Calculated properties

1. junction between InAs and In0.4375Ga0.5625As0.0625P0.4375Sb0.5, pseudomorphic on InAs(001): HSE06 + spin-orbit coupling conduction band offset ΔEc (positive if lower in InAs) 0.600 eV, valence band offset ΔEv (positive if lower in In0.4375Ga0.5625As0.0625P0.4375Sb0.5) -0.286 eV, calculated Eg(InAs) 0.300 eV, calculated Eg(In0.4375Ga0.5625As0.0625P0.4375Sb0.5) 0.614 eV
2. Rb3SbS3 (space group No. 198): DFT-HSE06 calculated minimum vertical gap between the valence and conduction bands 3.66 eV, calculated Eg (with SOC) 3.53 eV, calculated direct band gap with SOC 3.61 eV
3. SrGa2Si2O8 (space group P21/c), O vacancy, site 4e at 0.01 0.07 0.31, in the growth that favours it most: r2SCAN with HSE06 band edges (remark: further charges may be stable) formation energy (EF = Eg/2) 1.41 eV
4. Mg5Sn3 (space group No. 123): DFT-r2SCAN electronic density of states near the Fermi level (within about 0.2 eV) 0.378 states/eV per atom
5. NaAlP2O7 (space group P21/c), electrons: HSE06 + spin-orbit coupling Seebeck coefficient S at T = 900 K and doping concentration 1e+18 cm⁻³ -547 uV/K, Seebeck coefficient S at T = 900 K and doping concentration 1e+19 cm⁻³ -350 uV/K, Seebeck coefficient S at T = 900 K and doping concentration 1e+20 cm⁻³ -166 uV/K
6. Ag3CuF6 (space group P21/c): DFT-HSE06 calculated electronic band gap 1.59 eV
7. LaCuGa2Al (space group No. 119): DFT-r2SCAN imaginary part of the interband dielectric function at 0.5 eV 37, imaginary part of the interband dielectric function at 0.75 eV 27, imaginary part of the interband dielectric function at 1 eV 31, imaginary part of the interband dielectric function at 1.25 eV 30, imaginary part of the interband dielectric function at 1.5 eV 26, imaginary part of the interband dielectric function at 2 eV 21
8. InGaN2 (space group Pmc21), In 3d5/2 core level: DFT-HSE06 binding energy with respect to the top of the valence band 440.17 eV
9. Ti2Ta3Hf3 (space group Immm): DFT (LDA) electronic density of states near the Fermi level (within about 0.2 eV) 1.844 states/eV per atom
10. Pd5AuSn4 (space group No. 71): DFT-r2SCAN reflectance (λ = 450 nm) 51 %, reflectance (λ = 550 nm) 60 %, reflectance (λ = 633 nm) 63 %, reflectance (λ = 650 nm) 65 %
11. Ni3Si (space group No. 223): DFT-r2SCAN G 67 GPa, elastic modulus (E) 183 GPa [expt.: Ni3Si (Pm-3m): Young's modulus 139.3 GPa]
12. RbMg4Sb3 (space group No. 123), under an applied pressure of 8 GPa: DFT-r2SCAN wavenumber of the lowest-lying optical phonon at the Brillouin zone centre (negative if imaginary) 72.62 1/cm
13. Al3InSi2O10 (space group Pnn2), on the lattice of Al3GaSi2O10: DFT-PBEsol εs 8.5
14. β-B6O, at a temperature of 600 K: DFT-r2SCAN cutoff frequency for 50% of the phonon heat transport in 100 nm grains 255 1/cm, cutoff frequency for 90% of the phonon heat transport in 100 nm grains 573 1/cm
15. Y5RuIr2 (space group No. 55): DFT-r2SCAN reflectance (λ = 450 nm) 54 %, reflectance (λ = 550 nm) 52 %, reflectance (λ = 633 nm) 52 %, reflectance (λ = 650 nm) 52 %
16. marcasite-type CoSe2, (110)-oriented surface: DFT-r2SCAN surface formation energy 0.61 J/m2